Calculated properties

- 2H-MoS₂, point defect Ni_{Mo}: r2SCAN+rVV10 with HSE06 band edges (remark: The perfect crystal gains by a distortion that a defect or a carrier set off in another calculation, so it is probably unstable at 0 K, and these numbers are for the undistorted form) (+/0) CTL above the VBM 0.03 eV, (+/0) CTL below the CBM 1.41 eV, (0/-) CTL above the VBM 0.62 eV, (0/-) CTL below the CBM 0.82 eV, (-/2-) CTL above the VBM 1.22 eV, (-/2-) CTL below the CBM 0.22 eV
- scheelite LuNbO4 (I41/a), Zr on Lu's site: HSE (remark: further charges may be stable) (+/0) CTL above the VBM 4.46 eV, (+/0) CTL below the CBM 0.89 eV
- monoclinic In₃AsSe₃ (Cm, No. 8), point defect V_{As}: r2SCAN+rVV10 with HSE06 band edges (remark: further charges may be stable) (0/-) CTL above the VBM 0.35 eV, (0/-) CTL below the CBM 0.56 eV
- rhombohedral MgAl₂TiO₆ (R3, No. 146), point defect V_{O}, 9b site (0.06, 0.7, 0.28): HSE (remark: further charges may be stable) (2+/+) CTL above the VBM 3.46 eV, (2+/+) CTL below the CBM 1.78 eV, (+/0) CTL above the VBM 3.99 eV, (+/0) CTL below the CBM 1.25 eV
- HfZrO4 (Pc), La on Zr's site next to Y on Hf's site, an ordered alloy: PBE0 (remark: the host may rearrange around La_Zr–Y_Hf(+1)) (+/0) CTL above the VBM 1.03 eV
- orthorhombic SrO₃ (Aea2, No. 41), point defect F_{O}, 8b site (0.12, 0.14, 0.62): HSE (remark: further charges may be stable) (0/-) CTL above the VBM 1.16 eV, (0/-) CTL below the CBM 3.32 eV
- columbite-type ZnV₂O₆, point defect F_{O}, crystallographic site 8d, x/a = 0.25, y/b = 0.36, z/c = 0.4: r2SCAN with HSE06 band edges (remark: further charges may be stable) (+/0) CTL above the VBM 2.78 eV, (+/0) CTL below the CBM 0.73 eV
- Y3BiO7 (P-1), N on O's site, site 2i at 0.3 0.07 0.51: HSE (remark: further charges may be stable) (3+/2+) CTL above the VBM 1.17 eV, (3+/2+) CTL below the CBM 1.88 eV, (2+/+) CTL above the VBM 1.41 eV, (2+/+) CTL below the CBM 1.64 eV, (+/0) CTL above the VBM 2.00 eV, (+/0) CTL below the CBM 1.05 eV
- tetragonal BaTiO3 (P4mm), O vacancy, site 1b at 0.5 0.5 0.04: DD-RSH-CAM (remark: further charges may be stable; By its imaginary polar vibration the perfect crystal would distort at 0 K, and these numbers are for the undistorted form) (2+/+) CTL above the VBM 3.15 eV, (2+/+) CTL below the CBM 1.19 eV
- BaSnF6 (R-3), Sn on Ba's site: HSE (remark: further charges may be stable) (2+/0) CTL above the VBM 2.89 eV, (2+/0) CTL below the CBM 4.96 eV
- monoclinic PdSO₄ (C2/c, No. 15), point defect Cl_{O}, Wyckoff site 8f, x = 0.01, y = 0.22, z = 0.09: DD-RSH-CAM (+/0) CTL above the VBM 3.43 eV, (+/0) CTL below the CBM 2.22 eV, (0/-) CTL above the VBM 3.73 eV, (0/-) CTL below the CBM 1.91 eV
- triclinic Bi₇Nb₃O₁₈ (P1, No. 1), point defect Hᵢ: r2SCAN with HSE06 band edges (+/-) CTL above the VBM 2.75 eV, (+/-) CTL below the CBM 0.50 eV
- triclinic BaAg₂SnSeS₃ (P1, No. 1), point defect V_{Ba}: HSE (0/-) CTL above the VBM 0.04 eV, (0/-) CTL below the CBM 1.17 eV, (-/2-) CTL above the VBM 0.17 eV, (-/2-) CTL below the CBM 1.04 eV
- orthorhombic BaNdGaO₄ (P2₁2₁2₁, No. 19), point defect Ga_{Nd}: DD-RSH-CAM (remark: 4f levels left out) (+/0) CTL above the VBM 1.71 eV, (+/0) CTL below the CBM 5.04 eV, (0/-) CTL above the VBM 4.45 eV, (0/-) CTL below the CBM 2.29 eV, (-/2-) CTL above the VBM 4.48 eV, (-/2-) CTL below the CBM 2.27 eV
- monoclinic LiTiF₅ (C2/c, No. 15), point defect Ga_{Ti}: HSE (remark: further charges may be stable) (+/0) CTL above the VBM 1.35 eV, (+/0) CTL below the CBM 5.02 eV, (0/-) CTL above the VBM 1.70 eV, (0/-) CTL below the CBM 4.67 eV
- tetragonal YVO₄ (I4₁/amd, No. 141), point defect Y_{V}: HSE (4+/2+) CTL above the VBM 0.90 eV, (4+/2+) CTL below the CBM 3.67 eV, (2+/+) CTL above the VBM 1.46 eV, (2+/+) CTL below the CBM 3.11 eV